Computed values

[GFN1-xTB (tight binding)] monoclinic In₂Ga₃AlAs₃P₃ in No. 8: cell volume = 564.7 Å³, number of atoms in the cell = 24
[HSE12s] monoclinic CuAs₃O₈ in No. 12 (remark: doubtful: it relaxed to a cell whose proportions differ from the given one's by over 8%): volume of the unit cell = 339.0 Å³, number of formula units Z = 2, volume per atom = 14.12 Å³